Formula; Symmetry; Functional; Result
tantalum diarsenide; #139; DFT (PBEsol); "cell volume V 98.05 Å³; number of atoms in the cell 6"
Hf2GeN; #194; HSE06 hybrid DFT; "cell volume 121.4 Å³; number of atoms in the cell 8"